- CuZn3 (P63/mmc, #194): r2SCAN unit cell volume 105.0 Å³, number of formula units Z 2
- fluorite magnesium difluoride: PET-MAD-S 1.6 (machine-learned potential) unit cell volume (12 atoms) 118.9 Å³, volume per atom 9.905 Å³
- Sr2PdHfO6 (Fm-3m, #225): r2SCAN unit cell volume (40 atoms) 515.6 Å³, volume per atom 12.89 Å³
- C3O3N3Cl3 (symclosene) (R32, #155): r2SCAN+D4 unit cell volume (hexagonal axes, 36 atoms) 609.5 Å³
- InAl3P3Sb (P3m1, #156): PET-OMat-S (machine-learned potential) unit cell volume 194.9 Å³, number of atoms in the cell 8, volume per atom 24.36 Å³
- Sc3AlC3 (Pmma, #51): r2SCAN+rVV10 unit cell volume 203.6 Å³, number of formula units Z 2
- BaMoO4 (barium molybdate(VI)) (Cmcm, #63): r2SCAN unit cell volume 457.8 Å³, number of formula units Z 4
- NiSnH3 (Cmcm, #63): PBE+D3(BJ) unit cell volume (Z = 4) 223.4 Å³, volume per atom 11.17 Å³
- YCl3 (yttrium trichloride) (C2/m, #12): BEEF-vdW unit cell volume (16 atoms) 523.8 Å³
- W2Mo2BP (P21, #4): r2SCAN unit cell volume 168.6 Å³, number of formula units Z 2
- MgZrAu2Si2 (P-6m2, #187): r2SCAN+D3(BJ)-ATM unit cell volume (Z = 1) 104.0 Å³
- In2AsP (I-42d, #122): r2SCAN unit cell volume 433.1 Å³, number of formula units Z 4, volume per atom 27.07 Å³
- NaAgMnI4 (I-4, #82): r2SCAN unit cell volume 562.1 Å³, number of formula units Z 2
- Fe4PbGe6 (I-42m, #121): PBE unit cell volume (Z = 2) 348.9 Å³
- LaZnTl (P63/mmc): r2SCAN unit cell volume (6 atoms) 157.4 Å³, volume per atom 26.24 Å³
- TaP2 (C2/m): HSE06 unit cell volume (Z = 4) 188.7 Å³
- A-type dysprosium sesquioxide: PBEsol unit cell volume (5 atoms) 66.15 Å³
- Ni2AgSn (F-43m, #216): RPBE unit cell volume (Z = 4) 252.0 Å³, volume per atom 15.75 Å³
- Na6CaBr8 (Fm-3m): r2SCAN+rVV10 unit cell volume 1646 Å³, number of atoms in the cell 60, volume per atom 27.44 Å³
- Cu2ZnY2Se5 (Cm, #8): MACE-MPA-0 (machine-learned potential) unit cell volume (20 atoms) 500.5 Å³
- ZnGaAsS (R3m, #160): PET-OMat-S (machine-learned potential) unit cell volume (hexagonal axes, 12 atoms) 265.6 Å³
- MgPdCuAu (F-43m, #216): r2SCAN unit cell volume (Z = 4) 239.8 Å³, volume per atom 14.99 Å³
- Ag5Cu3 (P4/mmm): r2SCAN unit cell volume 121.1 Å³, number of atoms in the cell 8, volume per atom 15.14 Å³
- GeRuSiO6 (P21, #4): r2SCAN unit cell volume (72 atoms) 793.4 Å³
- TiSiO4 (titanium orthosilicate) (P2, #3): rigid-ion Morse (force field) unit cell volume 279.8 Å³, number of formula units Z 3
- Sr3Er4O9 (R3): r2SCAN unit cell volume (hexagonal axes) 751.7 Å³, number of atoms in the cell 48
- Zr4NbSiB2 (I4/mcm, #140): r2SCAN unit cell volume (32 atoms) 529.0 Å³, volume per atom 16.53 Å³
- Cd2InGa3O8 (R-3m, #166): MACE-MPA-0+D3(BJ) (machine-learned potential) unit cell volume (hexagonal axes, 42 atoms) 513.6 Å³, volume per atom 12.23 Å³
- HfNF (Cc, #9): r2SCAN unit cell volume 680.6 Å³, number of atoms in the cell 48, volume per atom 14.18 Å³
- BaIrNiCu (R3m): HSE12+SOC unit cell volume (hexagonal axes) 250.3 Å³, number of formula units Z 3
- Ti4C (Pm-3m, #221): mBEEF unit cell volume (Z = 1) 74.61 Å³
- BaSr2CaNi (P4/mmm, #123): r2SCAN unit cell volume (5 atoms) 212.5 Å³